Compound, Space group, Theory, Result
brannerite-type MnV2O6, C2/m, r2SCAN+U, shear modulus 45.9 GPa; Young's modulus 115 GPa; Poisson ratio 0.26; density 4.13 g/cm³; hydrostatic bulk modulus 57.3 GPa; universal anisotropy index 2.1
tetragonal Sr-Hf-Pt-Al compound SrHfPt2Al, No. 119, DFT (r2SCAN), shear modulus 32.1 GPa; Young's modulus 87.3 GPa; Poisson ratio 0.36; density 10.5 g/cm³; hydrostatic bulk modulus 102 GPa; universal anisotropy index 0.58
monoclinic hafnium iron copper phosphide Hf4FeCuP2, No. 6, DFT (r2SCAN), shear modulus 94.4 GPa; Young's modulus 236 GPa; Poisson ratio 0.25; density 11.3 g/cm³; hydrostatic bulk modulus 158 GPa; universal anisotropy index 0.45
ZnGa2S4, P-42m, r2SCAN+rVV10, shear modulus 35 GPa; Young's modulus 89 GPa